Calculated properties

compound, symmetry, system, method, remark, result
F-43m GaP(100) on P41212 SiO2(001), -, -, r2SCAN+rVV10 with HSE06 band edges, -, valence band offset ΔEv (positive if lower in SiO2) 3.41 eV; conduction band offset ΔEc (positive if lower in SiO2) -1.94 eV
TiAs2O6F2, P-3, -, HSE06+D3, -, calculated energy gap 5.1 eV
Rh2CoSe2O2, Imma, -, r²SCAN, -, density 7.810 g cm⁻³; average nearest-neighbour interatomic distance 2.129 Å; unit cell dimension a 6.604 Å; cell parameter along the b axis 6.687 Å; lattice parameter c 8.757 Å; average distance from the O site to its 4 nearest neighbors 2.083 Å
ordered Mg0.25Zn0.75O, Pmc2_1, "P at the O position (site 3 of 4), on 1 of 16 sublattice sites", r²SCAN, doubtful, total spin magnetic moment of the cell 1 μ_B
NiRu4, I4/mmm, -, MS0, -, calculated energy gap 0.0 eV
CdTlLiSe3, Cm, -, r2SCAN+rVV10, -, "selenium 4p band centre (filled states only, valence band top at zero) -1.71 eV"
Mn2BiCl8, P-1, -, HSE, -, calculated bandgap in the monolayer limit 0.57 eV
ScGeO3, P-31m, -, HSE, -, calculated minimum direct band gap 5.16 eV